{"compound": "WPdPt14", "space_group": "P4/mmm", "method": "r2SCAN", "reflectance (450 nm) [%]": 73, "reflectance (550 nm) [%]": 74, "reflectance (633 nm) [%]": 77, "reflectance (650 nm) [%]": 77}
{"compound": "tetragonal Ca2ScPd9", "space_group": "P4/mmm, #123", "method": "r2SCAN", "reflectance (450 nm) [%]": 55, "reflectance (550 nm) [%]": 50, "reflectance (633 nm) [%]": 52, "reflectance (650 nm) [%]": 51}
{"compound": "rhombohedral La2Ge2Te", "space_group": "R-3m, #166", "method": "r2SCAN+rVV10", "reflectance (450 nm) [%]": 38, "reflectance (550 nm) [%]": 42, "reflectance (633 nm) [%]": 53, "reflectance (650 nm) [%]": 55}
{"compound": "rhombohedral Sc2CBi", "space_group": "R-3m, #166", "method": "r2SCAN", "reflectance (450 nm) [%]": 49, "reflectance (550 nm) [%]": 50, "reflectance (633 nm) [%]": 50, "reflectance (650 nm) [%]": 50}
{"compound": "tetragonal TiCuSn2", "space_group": "P4/nmm, #129", "method": "r2SCAN", "reflectance (450 nm) [%]": 55, "reflectance (550 nm) [%]": 57, "reflectance (633 nm) [%]": 58, "reflectance (650 nm) [%]": 58}
{"compound": "tetragonal SmAg2Ge2", "space_group": "I4/mmm, #139", "method": "r2SCAN", "reflectance (450 nm) [%]": 46, "reflectance (550 nm) [%]": 46, "reflectance (633 nm) [%]": 48, "reflectance (650 nm) [%]": 49}
{"compound": "hexagonal BaPd4B", "space_group": "P6/mmm, #191", "method": "r2SCAN", "reflectance (450 nm) [%]": 48, "reflectance (550 nm) [%]": 49, "reflectance (633 nm) [%]": 45, "reflectance (650 nm) [%]": 46}
{"compound": "hexagonal NbRuGe", "space_group": "P-62m, #189", "method": "r2SCAN", "reflectance (450 nm) [%]": 56, "reflectance (550 nm) [%]": 61, "reflectance (633 nm) [%]": 58, "reflectance (650 nm) [%]": 57}
{"compound": "orthorhombic SrMg5Zn2", "space_group": "Immm, #71", "method": "r2SCAN", "reflectance (450 nm) [%]": 72, "reflectance (550 nm) [%]": 71, "reflectance (633 nm) [%]": 74, "reflectance (650 nm) [%]": 74}
{"compound": "hexagonal YbGa2", "space_group": "P63/mmc, #194", "method": "r2SCAN", "reflectance (450 nm) [%]": 63, "reflectance (550 nm) [%]": 65, "reflectance (633 nm) [%]": 59, "reflectance (650 nm) [%]": 57}
{"compound": "hexagonal NbNiZn", "space_group": "P-62m, #189", "method": "r2SCAN", "reflectance (450 nm) [%]": 57, "reflectance (550 nm) [%]": 57, "reflectance (633 nm) [%]": 57, "reflectance (650 nm) [%]": 58}
{"compound": "BaPt2Ge2", "space_group": "C2/m", "method": "r2SCAN", "reflectance (450 nm) [%]": 40, "reflectance (550 nm) [%]": 49, "reflectance (633 nm) [%]": 47, "reflectance (650 nm) [%]": 47}
{"compound": "tetragonal CuAu4Al3", "space_group": "I4/mmm, #139", "method": "r2SCAN", "reflectance (450 nm) [%]": 72, "reflectance (550 nm) [%]": 73, "reflectance (633 nm) [%]": 71, "reflectance (650 nm) [%]": 72}
{"compound": "tetragonal ordered RhIn0.8Ga0.2", "space_group": "P4/mmm, #123", "method": "r2SCAN", "reflectance (450 nm) [%]": 45, "reflectance (550 nm) [%]": 47, "reflectance (633 nm) [%]": 49, "reflectance (650 nm) [%]": 50}
{"compound": "tetragonal Mg5PdIn4", "space_group": "P4/mmm, #123", "method": "r2SCAN", "reflectance (450 nm) [%]": 78, "reflectance (550 nm) [%]": 80, "reflectance (633 nm) [%]": 81, "reflectance (650 nm) [%]": 81}
{"compound": "monoclinic Ba2Au2Al", "space_group": "C2/m, #12", "method": "r2SCAN", "reflectance (450 nm) [%]": 47, "reflectance (550 nm) [%]": 56, "reflectance (633 nm) [%]": 56, "reflectance (650 nm) [%]": 57}